Calculated properties

Compound  Space group  Theory  Difference between the direct and fundamental band gaps (HSE06+SOC) [eV]  SOC-induced band gap narrowing (HSE06) [eV]
PbS2  #15  HSE06 with spin-orbit coupling  0.26  0.18
CdS2O7  #14  HSE06 with spin-orbit coupling  0.02  0.00